| Formula | Symmetry | Functional | Shear modulus [GPa] | Young's modulus [GPa] |
|---|---|---|---|---|
| Cu2SeS | P-4m2 | r²SCAN | 15 | 43 |